[HSE06 with spin-orbit coupling where it matters, averaged at 300 K] ZrTeSe2 (space group No. 31), carriers: both: average effective mass of holes with the HSE06 hybrid functional = 0.54 mₑ